Q: What does HSE06 with spin–orbit coupling give for holes in perovskite YGaO3 [Pnma]?
A: The thermoelectric power at 900 K and a carrier density of 1e+20 cm⁻³ is 503 μV/K and the thermoelectric power at 900 K and a carrier density of 1e+21 cm⁻³ is 307 μV/K.

Q: What does HSE06 with spin–orbit coupling give for free carriers (electrons) in 1T-hafnium ditelluride [P-3m1, #164]?
A: The thermoelectric power at 900 K and a carrier density of 1e+18 cm⁻³ is -41 μV/K, the thermoelectric power at 900 K and a carrier density of 1e+19 cm⁻³ is -42 μV/K, the thermoelectric power at 900 K and a carrier density of 1e+20 cm⁻³ is -51 μV/K and the thermoelectric power at 900 K and a carrier density of 1e+21 cm⁻³ is -78 μV/K.

Task: estimate the r2SCAN with spin–orbit coupling result for holes in Bi2WO6 [Cmc21].
Answer: thermoelectric power at 900 K and a carrier density of 1e+18 cm⁻³ 851 μV/K, thermoelectric power at 900 K and a carrier density of 1e+19 cm⁻³ 653 μV/K, thermoelectric power at 900 K and a carrier density of 1e+20 cm⁻³ 455 μV/K and thermoelectric power at 900 K and a carrier density of 1e+21 cm⁻³ 259 μV/K

Task: estimate the HSE06 with spin–orbit coupling result for p-type conduction in CuCoPtS₄ [Imma, #74].
Answer: thermoelectric power at 900 K and a carrier density of 1e+18 cm⁻³ 636 μV/K, thermoelectric power at 900 K and a carrier density of 1e+19 cm⁻³ 568 μV/K, thermoelectric power at 900 K and a carrier density of 1e+20 cm⁻³ 374 μV/K and thermoelectric power at 900 K and a carrier density of 1e+21 cm⁻³ 191 μV/K

Q: What does HSE06 with spin–orbit coupling give for free carriers (electrons) in zinc dicyanamide [Pnma, #62]?
A: The thermoelectric power at 900 K and a carrier density of 1e+18 cm⁻³ is -764 μV/K, the thermoelectric power at 900 K and a carrier density of 1e+19 cm⁻³ is -565 μV/K, the thermoelectric power at 900 K and a carrier density of 1e+20 cm⁻³ is -368 μV/K and the thermoelectric power at 900 K and a carrier density of 1e+21 cm⁻³ is -177 μV/K.

Q: What does r2SCAN with spin–orbit coupling give for p-type conduction in NaBr·2H₂O [P2₁/c, #14] (remark: The holes are so heavy that they may hop rather than move in bands, which the calculation assumes)?
A: The thermoelectric power at 900 K and a carrier density of 1e+18 cm⁻³ is 840 μV/K, the thermoelectric power at 900 K and a carrier density of 1e+19 cm⁻³ is 641 μV/K, the thermoelectric power at 900 K and a carrier density of 1e+20 cm⁻³ is 443 μV/K and the thermoelectric power at 900 K and a carrier density of 1e+21 cm⁻³ is 245 μV/K.

Q: What does HSE06 with spin–orbit coupling give for p-type conduction in molybdite (molybdic oxide)?
A: The thermoelectric power at 900 K and a carrier density of 1e+18 cm⁻³ is 776 μV/K, the thermoelectric power at 900 K and a carrier density of 1e+19 cm⁻³ is 578 μV/K, the thermoelectric power at 900 K and a carrier density of 1e+20 cm⁻³ is 380 μV/K and the thermoelectric power at 900 K and a carrier density of 1e+21 cm⁻³ is 187 μV/K.

Q: What does HSE06 with spin–orbit coupling give for holes in ZrPN3 [C2/c]?
A: The thermoelectric power at 900 K and a carrier density of 1e+18 cm⁻³ is 714 μV/K, the thermoelectric power at 900 K and a carrier density of 1e+19 cm⁻³ is 516 μV/K, the thermoelectric power at 900 K and a carrier density of 1e+20 cm⁻³ is 320 μV/K and the thermoelectric power at 900 K and a carrier density of 1e+21 cm⁻³ is 144 μV/K.

Task: estimate the HSE06 with spin–orbit coupling result for p-type conduction in lead(II) telluride [P6₃/mmc, #194].
Answer: thermoelectric power at 900 K and a carrier density of 1e+19 cm⁻³ 9 μV/K, thermoelectric power at 900 K and a carrier density of 1e+20 cm⁻³ 71 μV/K and thermoelectric power at 900 K and a carrier density of 1e+21 cm⁻³ 140 μV/K

Task: estimate the HSE06 with spin–orbit coupling result for free carriers (electrons) in ceria (cerium(IV) oxide) (remark: The electrons are so heavy that they may hop rather than move in bands, which the calculation assumes).
Answer: thermoelectric power at 900 K and a carrier density of 1e+18 cm⁻³ -941 μV/K, thermoelectric power at 900 K and a carrier density of 1e+19 cm⁻³ -742 μV/K, thermoelectric power at 900 K and a carrier density of 1e+20 cm⁻³ -544 μV/K and thermoelectric power at 900 K and a carrier density of 1e+21 cm⁻³ -345 μV/K

Task: estimate the hybrid DFT (HSE06) result for p-type conduction in erbium disilicate [C2/m, #12].
Answer: thermoelectric power at 900 K and a carrier density of 1e+18 cm⁻³ 843 μV/K, thermoelectric power at 900 K and a carrier density of 1e+19 cm⁻³ 645 μV/K, thermoelectric power at 900 K and a carrier density of 1e+20 cm⁻³ 447 μV/K and thermoelectric power at 900 K and a carrier density of 1e+21 cm⁻³ 252 μV/K

Q: What does HSE06 with spin–orbit coupling give for p-type conduction in lithium hexatitanate [C2/m, #12] (remark: The holes are so heavy that they may hop rather than move in bands, which the calculation assumes)?
A: The thermoelectric power at 900 K and a carrier density of 1e+18 cm⁻³ is 858 μV/K, the thermoelectric power at 900 K and a carrier density of 1e+19 cm⁻³ is 660 μV/K, the thermoelectric power at 900 K and a carrier density of 1e+20 cm⁻³ is 462 μV/K and the thermoelectric power at 900 K and a carrier density of 1e+21 cm⁻³ is 264 μV/K.

Q: What does HSE06 with spin–orbit coupling give for free carriers (electrons) in Ca₄MgAl₂Si₃O₁₄ [P1, #1]?
A: The thermoelectric power at 900 K and a carrier density of 1e+18 cm⁻³ is -540 μV/K, the thermoelectric power at 900 K and a carrier density of 1e+19 cm⁻³ is -343 μV/K and the thermoelectric power at 900 K and a carrier density of 1e+20 cm⁻³ is -160 μV/K.

Q: What does HSE06 with spin–orbit coupling give for p-type conduction in Ag₂CdSiSe₂S₂ [Fmm2, #42]?
A: The thermoelectric power at 900 K and a carrier density of 1e+18 cm⁻³ is 700 μV/K, the thermoelectric power at 900 K and a carrier density of 1e+19 cm⁻³ is 502 μV/K, the thermoelectric power at 900 K and a carrier density of 1e+20 cm⁻³ is 307 μV/K and the thermoelectric power at 900 K and a carrier density of 1e+21 cm⁻³ is 129 μV/K.

Task: estimate the r2SCAN with spin–orbit coupling result for electrons in B20 RhSi [P213] (remark: The undoped crystal's own electrons and holes change the coefficient by 10 μV/K or more up to 10²⁰ per cm³ at 300 K, up to 10²¹ at 600 K and up to 10²¹ at 900 K, and the second set's often at heavier doping and lower temperature too. Those values, of which some even have their sign reversed, hang on the overlap, and on giving electrons and holes the same relaxation time. HSE06 gives these bands no gap).
Answer: thermoelectric power at 900 K and a carrier density of 1e+18 cm⁻³ 22 μV/K, thermoelectric power at 900 K and a carrier density of 1e+19 cm⁻³ 21 μV/K, thermoelectric power at 900 K and a carrier density of 1e+20 cm⁻³ 16 μV/K and thermoelectric power at 900 K and a carrier density of 1e+21 cm⁻³ -37 μV/K

Task: estimate the HSE06 with spin–orbit coupling result for free carriers (electrons) in CrB-type niobium monoboride.
Answer: thermoelectric power at 900 K and a carrier density of 1e+18 cm⁻³ -29 μV/K, thermoelectric power at 900 K and a carrier density of 1e+19 cm⁻³ -29 μV/K, thermoelectric power at 900 K and a carrier density of 1e+20 cm⁻³ -28 μV/K and thermoelectric power at 900 K and a carrier density of 1e+21 cm⁻³ -26 μV/K

Q: What does r2SCAN with spin–orbit coupling give for electrons in PtGeSe4 [C2/m] (remark: The undoped crystal's own electrons and holes change the coefficient by 10 μV/K or more up to 10¹⁸ per cm³ at 600 K and up to 10¹⁹ at 900 K, and the second set's often at heavier doping and lower temperature too. Those values, of which some even have their sign reversed, hang on the gap, and on giving electrons and holes the same relaxation time. r2SCAN usually makes a gap too narrow. HSE06 gives these bands a gap of 0.94 eV)?
A: The thermoelectric power at 900 K and a carrier density of 1e+18 cm⁻³ is 27 μV/K, the thermoelectric power at 900 K and a carrier density of 1e+19 cm⁻³ is -370 μV/K, the thermoelectric power at 900 K and a carrier density of 1e+20 cm⁻³ is -376 μV/K and the thermoelectric power at 900 K and a carrier density of 1e+21 cm⁻³ is -188 μV/K.

Task: estimate the r2SCAN with spin–orbit coupling result for p-type conduction in ScPSe₂S₂ [P-1, #2].
Answer: thermoelectric power at 900 K and a carrier density of 1e+18 cm⁻³ 772 μV/K, thermoelectric power at 900 K and a carrier density of 1e+19 cm⁻³ 576 μV/K, thermoelectric power at 900 K and a carrier density of 1e+20 cm⁻³ 378 μV/K and thermoelectric power at 900 K and a carrier density of 1e+21 cm⁻³ 183 μV/K

Q: What does HSE06 with spin–orbit coupling give for holes in PtS4F [P-1]?
A: The thermoelectric power at 900 K and a carrier density of 1e+18 cm⁻³ is 740 μV/K, the thermoelectric power at 900 K and a carrier density of 1e+19 cm⁻³ is 542 μV/K, the thermoelectric power at 900 K and a carrier density of 1e+20 cm⁻³ is 346 μV/K and the thermoelectric power at 900 K and a carrier density of 1e+21 cm⁻³ is 163 μV/K.

Q: What does r2SCAN with spin–orbit coupling give for free carriers (electrons) in AsTe [P-3m1, #164] (remark: The undoped crystal's own electrons and holes change the coefficient by 10 μV/K or more up to 10²⁰ per cm³ at 300 K, up to 10²⁰ at 600 K and up to 10²⁰ at 900 K, and the second set's often at heavier doping and lower temperature too. Those values hang on the overlap, and on giving electrons and holes the same relaxation time. r2SCAN can close a real gap)?
A: The thermoelectric power at 900 K and a carrier density of 1e+21 cm⁻³ is -103 μV/K.

Task: estimate the HSE06 with spin–orbit coupling result for free carriers (electrons) in ordered Bi₂Se₀.₅S₂.₅ [C2/m, #12].
Answer: thermoelectric power at 900 K and a carrier density of 1e+18 cm⁻³ -232 μV/K, thermoelectric power at 900 K and a carrier density of 1e+19 cm⁻³ -255 μV/K and thermoelectric power at 900 K and a carrier density of 1e+20 cm⁻³ -165 μV/K

Task: estimate the HSE06 with spin–orbit coupling result for holes in ScI3 [R-3].
Answer: thermoelectric power at 900 K and a carrier density of 1e+18 cm⁻³ 678 μV/K, thermoelectric power at 900 K and a carrier density of 1e+19 cm⁻³ 479 μV/K, thermoelectric power at 900 K and a carrier density of 1e+20 cm⁻³ 284 μV/K and thermoelectric power at 900 K and a carrier density of 1e+21 cm⁻³ 104 μV/K

Task: estimate the r2SCAN with spin–orbit coupling result for p-type conduction in MgSb₄Se₇ [C2/m, #12] (remark: The undoped crystal's own electrons and holes change the coefficient by 10 μV/K or more up to 10¹⁸ per cm³ at 600 K and up to 10¹⁹ at 900 K, and the second set's often at heavier doping and lower temperature too. Those values, of which some even have their sign reversed, hang on the gap, and on giving electrons and holes the same relaxation time. r2SCAN usually makes a gap too narrow. HSE06 gives these bands a gap of 0.57 eV).
Answer: thermoelectric power at 900 K and a carrier density of 1e+18 cm⁻³ -108 μV/K, thermoelectric power at 900 K and a carrier density of 1e+19 cm⁻³ 184 μV/K, thermoelectric power at 900 K and a carrier density of 1e+20 cm⁻³ 311 μV/K and thermoelectric power at 900 K and a carrier density of 1e+21 cm⁻³ 122 μV/K

Q: What does HSE06 with spin–orbit coupling give for p-type conduction in ordered InAs₀.₅P₀.₅ [P-4m2, #115]?
A: The thermoelectric power at 900 K and a carrier density of 1e+18 cm⁻³ is 591 μV/K, the thermoelectric power at 900 K and a carrier density of 1e+19 cm⁻³ is 445 μV/K, the thermoelectric power at 900 K and a carrier density of 1e+20 cm⁻³ is 258 μV/K and the thermoelectric power at 900 K and a carrier density of 1e+21 cm⁻³ is 112 μV/K.

Task: estimate the r2SCAN with spin–orbit coupling result for holes in Rb2Cr2O7 [C2/c] (remark: The holes are so heavy that they may hop rather than move in bands, which the calculation assumes).
Answer: thermoelectric power at 900 K and a carrier density of 1e+18 cm⁻³ 871 μV/K, thermoelectric power at 900 K and a carrier density of 1e+19 cm⁻³ 672 μV/K, thermoelectric power at 900 K and a carrier density of 1e+20 cm⁻³ 474 μV/K and thermoelectric power at 900 K and a carrier density of 1e+21 cm⁻³ 274 μV/K

Task: estimate the HSE06 with spin–orbit coupling result for free carriers (electrons) in AgBi₄F₁₃ [I-4, #82] (remark: The electrons are so heavy that they may hop rather than move in bands, which the calculation assumes).
Answer: thermoelectric power at 900 K and a carrier density of 1e+18 cm⁻³ -812 μV/K, thermoelectric power at 900 K and a carrier density of 1e+19 cm⁻³ -614 μV/K, thermoelectric power at 900 K and a carrier density of 1e+20 cm⁻³ -415 μV/K and thermoelectric power at 900 K and a carrier density of 1e+21 cm⁻³ -214 μV/K

Task: estimate the r2SCAN with spin–orbit coupling result for p-type conduction in Ba₃Zn₂As₄ [C2/m, #12] (remark: The undoped crystal's own electrons and holes change the coefficient by 10 μV/K or more up to 10²⁰ per cm³ at 300 K, up to 10²⁰ at 600 K and up to 10²⁰ at 900 K, and the second set's often at heavier doping and lower temperature too. Those values, of which some even have their sign reversed, hang on the overlap, and on giving electrons and holes the same relaxation time. r2SCAN can close a real gap. HSE06 gives these bands no gap).
Answer: thermoelectric power at 900 K and a carrier density of 1e+18 cm⁻³ -16 μV/K, thermoelectric power at 900 K and a carrier density of 1e+19 cm⁻³ -15 μV/K, thermoelectric power at 900 K and a carrier density of 1e+20 cm⁻³ -1 μV/K and thermoelectric power at 900 K and a carrier density of 1e+21 cm⁻³ 33 μV/K

Q: What does HSE06 with spin–orbit coupling give for holes in BeZnSi2P4 [I-4]?
A: The thermoelectric power at 900 K and a carrier density of 1e+18 cm⁻³ is 709 μV/K, the thermoelectric power at 900 K and a carrier density of 1e+19 cm⁻³ is 511 μV/K, the thermoelectric power at 900 K and a carrier density of 1e+20 cm⁻³ is 315 μV/K and the thermoelectric power at 900 K and a carrier density of 1e+21 cm⁻³ is 138 μV/K.

Q: What does r2SCAN with spin–orbit coupling give for p-type conduction in tellurium trioxide [R-3c, #167]?
A: The thermoelectric power at 900 K and a carrier density of 1e+18 cm⁻³ is 862 μV/K, the thermoelectric power at 900 K and a carrier density of 1e+19 cm⁻³ is 663 μV/K, the thermoelectric power at 900 K and a carrier density of 1e+20 cm⁻³ is 465 μV/K and the thermoelectric power at 900 K and a carrier density of 1e+21 cm⁻³ is 267 μV/K.

Task: estimate the HSE06 with spin–orbit coupling result for p-type conduction in defect chalcopyrite mercury gallium selenide.
Answer: thermoelectric power at 900 K and a carrier density of 1e+18 cm⁻³ 691 μV/K, thermoelectric power at 900 K and a carrier density of 1e+19 cm⁻³ 494 μV/K, thermoelectric power at 900 K and a carrier density of 1e+20 cm⁻³ 306 μV/K and thermoelectric power at 900 K and a carrier density of 1e+21 cm⁻³ 148 μV/K

Task: estimate the HSE06 with spin–orbit coupling result for p-type conduction in NbSe₂Cl₂ [P-1, #2].
Answer: thermoelectric power at 900 K and a carrier density of 1e+18 cm⁻³ 744 μV/K, thermoelectric power at 900 K and a carrier density of 1e+19 cm⁻³ 546 μV/K, thermoelectric power at 900 K and a carrier density of 1e+20 cm⁻³ 347 μV/K and thermoelectric power at 900 K and a carrier density of 1e+21 cm⁻³ 146 μV/K

Task: estimate the HSE06 with spin–orbit coupling result for holes in Ba2La(CO3)3F [P21/m].
Answer: thermoelectric power at 900 K and a carrier density of 1e+18 cm⁻³ 707 μV/K, thermoelectric power at 900 K and a carrier density of 1e+19 cm⁻³ 509 μV/K, thermoelectric power at 900 K and a carrier density of 1e+20 cm⁻³ 311 μV/K and thermoelectric power at 900 K and a carrier density of 1e+21 cm⁻³ 124 μV/K